formula, space group, theory, result
As4Sr, P4_12_12, r2SCAN+rVV10, mean electron effective mass 0.73 m_e
C10H18N4O2, P2_12_12, r2SCAN+rVV10, energy above hull 162 meV/atom; cohesive energy 4.46 eV/atom; density 1.44 g/cm³
Fe3Mo4, P6/mmm, r²SCAN, volume 14 Å³/atom
Tb(SO4)F·H2O, P2_1/c, r²SCAN, vibrational free energy (50 K) 129 meV/atom; vibrational free energy (100 K) 128 meV/atom; vibrational free energy (200 K) 120 meV/atom; vibrational free energy (298 K) 105 meV/atom; vibrational free energy (600 K) 32 meV/atom; vibrational free energy (1000 K) -114 meV/atom